At the r²SCAN+rVV10 level, a self-trapped electron in AgCuGa2Te2Se2 (C2) (remark: no self-trapped carrier was found) shows a trapping energy E_trap of 0.00 eV.
At the r²SCAN+rVV10 level, a self-trapped hole in Hf2TiS6 (C2/m, #12) (remark: no self-trapped carrier was found) shows a trapping energy E_trap of 0.00 eV.
At the DFT-r2SCAN level, a self-trapped hole in Ba2MgSi2O7 (C2/c) shows a trapping energy E_trap of 0.79 eV, a height of the level above the top of the valence band of 2.14 eV, an energy cost of the lattice distortion of 1.35 eV and a migration barrier of 0.27 eV.
According to r²SCAN+rVV10, a self-trapped electron in C16H17N3O4 (P-1, #2) has a trapping energy E_trap of 0.18 eV, a level depth from the CBM (E_CBM − E) of 0.50 eV and an energy cost of the lattice distortion of 0.32 eV.
At the DFT-r2SCAN level, a self-trapped hole in Cd2OSe (I-42d, #122) shows a trapping energy E_trap of 0.02 eV, a height of the level above the top of the valence band of 0.43 eV and an energy cost of the lattice distortion of 0.41 eV.
At the DFT-r2SCAN level, a self-trapped electron in Ca4SiN4 (P21/c, #14) (remark: no self-trapped carrier was found) shows a trapping energy E_trap of 0.00 eV.
At the r²SCAN+rVV10 level, a self-trapped electron in C12H12CdCl2N2O2 (P-1, #2) (remark: the carrier may be free) shows a trapping energy E_trap of 0.17 eV.
According to DFT-r2SCAN, a self-trapped electron in SrTiO3 (R-3c, #167) (remark: By its imaginary polar vibration the perfect crystal would distort at 0 K, and these numbers are for the undistorted form; no self-trapped carrier was found) has a trapping energy E_trap of 0.00 eV.
At the DFT-r2SCAN level, a self-trapped electron in MgAu2F8 (P21/c) shows a trapping energy E_trap of 0.97 eV, a level depth from the CBM (E_CBM − E) of 2.06 eV, an energy cost of the lattice distortion of 1.09 eV and a migration barrier of 0.43 eV.